With DFT (r2SCAN), we obtain for Sr2BiSnO6 (P21/c) a visible transmittance T_vis at a film thickness of 10 nm of 80 %, a width of the photon-energy range with hyperbolic dispersion of 0.11 eV and an average interband ε₂ between 800 and 2500 nm of 0.01.
With r²SCAN+U, we obtain for Mn2PrBaO5 (P4/mmm) a visible transmittance T_vis at a film thickness of 10 nm of 94 %, a width of the photon-energy range with hyperbolic dispersion of 1.05 eV and an average interband ε₂ between 800 and 2500 nm of 0.11.
Calculations on ZrY2LaN4 (P2/m) with DFT (r2SCAN) yield a visible transmittance T_vis at a film thickness of 10 nm of 77 %, a width of the photon-energy range with hyperbolic dispersion of 0.00 eV and an average interband ε₂ between 800 and 2500 nm of 0.77.
Calculations on PrRh2Si2 (I4/mmm) with DFT (r2SCAN) yield a visible transmittance T_vis at a film thickness of 10 nm of 35 %, a width of the photon-energy range with hyperbolic dispersion of 0.00 eV and an average interband ε₂ between 800 and 2500 nm of 32.